According to r2SCAN+U shifted to the HSE06 gap, ZnCrVO<sub>4</sub> (No. 74) has a n(0) of 2.11, a high-frequency dielectric constant of 4.45, a real part of the complex refractive index at 589 nm of 2.20, a long-wavelength birefringence of 0.123, a birefringence Δn at 589 nm of 0.215 and an Abbe number V<sub>d</sub> of 12.

According to r2SCAN, YSc<sub>4</sub>Cu<sub>5</sub> (No. 123) has an ε<sub>2</sub>^inter(3 eV) of 7.4 and an ε<sub>2</sub>^inter(5 eV) of 8.0.

According to r2SCAN+rVV10, Cs<sub>4</sub>CdTe<sub>3</sub> (No. 136) has a calculated VBM–CBM gap of 1.92 eV.

According to HSEsol, HfSiGe<sub>2</sub>O<sub>8</sub> (No. 12) has a calculated minimum vertical band gap of 4.264 eV.